First-principles data

crystal	space group	theory	colour CIELAB (L*)	colour CIELAB (a*)	colour CIELAB (b*)	colour CIELAB (C*)
hexagonal BiTi4N2S	P-6m2	r2SCAN meta-GGA	78	3	1	3
tetragonal VWCr2	P4/mmm	r2SCAN meta-GGA	81	-1	1	2
tetragonal Mg2PtSi2	P4/mbm	r2SCAN meta-GGA	74	3	4	4
Ba2MgAu3	Fmmm	r2SCAN meta-GGA	80	-4	15	15
hexagonal Hf4GeC3	P63/mmc	r2SCAN meta-GGA	75	1	2	3
MgCo3B2	P6/mmm	r2SCAN meta-GGA	73	6	5	8
tetragonal ZrNb	P4/nmm	r2SCAN meta-GGA	80	4	3	5
tetragonal AcAu2In2	I4/mmm	r2SCAN meta-GGA	78	7	-1	7
orthorhombic Tl4TeSe2	Cmcm	r²SCAN+rVV10	64	2	-3	3
hexagonal BaZnSn	P63/mmc	r2SCAN meta-GGA	69	11	0.00	11
monoclinic Mg8Ag2In	C2/m	r2SCAN meta-GGA	93	0.00	0.00	0.00
orthorhombic YPd2Ge	Pnma	r2SCAN meta-GGA	78	-2	7	8
Hf3InC2	P63/mmc	r2SCAN meta-GGA	75	-3	2	3
rhombohedral CaPdCuZn	R3m	r2SCAN meta-GGA	80	5	4	6
Ca2CuSi	R3m	r²SCAN+rVV10	74	-4	5	7
tetragonal Ta2Nb3Au	P4/mmm	r2SCAN meta-GGA	79	2	2	3
Pd3Bi2Se	C2/c	r2SCAN meta-GGA	84	0.00	2	2
tetragonal Mn2FeNi	I-4m2	r2SCAN meta-GGA	79	0.00	-4	4
Y6As3PSe2	C2/m	r2SCAN meta-GGA	58	0.00	-8	8
rhombohedral PdAu2Sn4	R-3m	r2SCAN meta-GGA	88	-1	1	2
tetragonal Ta2NbIn	P4/mmm	r2SCAN meta-GGA	78	2	-2	2
TlSe-type InGaSe2	I4/mcm	r²SCAN+rVV10	63	-3	-3	4
FeNi5Pd2	I4/mmm	r2SCAN meta-GGA	87	0.00	5	5
tetragonal ScMg2ZrCu2Au2	P-4m2	r2SCAN meta-GGA	74	-2	8	9
MnAlO4	I41md	r²SCAN+U	54	-3	-3	4
orthorhombic NdCu4P2	Pnnm	r2SCAN meta-GGA	75	1	2	2
tetragonal MoNi12Ge3	P4/mmm	r2SCAN meta-GGA	85	0.00	5	5
orthorhombic ZrNb2Mo	Immm	r2SCAN meta-GGA	80	1	3	3
Ru2Ir	Cm	r2SCAN meta-GGA	87	-2	-2	3
Ag3Zn6Ga2	C2/m	r2SCAN meta-GGA	92	0.00	0.00	0.00
hexagonal TaNb2AlB8	P6/mmm	r2SCAN meta-GGA	80	3	5	5
WNiPt3	C2/c	r2SCAN meta-GGA	83	0.00	-1	1